Simulation summary

When AgCrSnS3 in Cmcm is calculated with r2SCAN meta-GGA, the magnon bandwidth is 41 meV.
We ran r2SCAN meta-GGA on LaY2In in I-4m2 and found that its magnon bandwidth is 446 meV and its exchange stiffness is 2.3 pJ/m.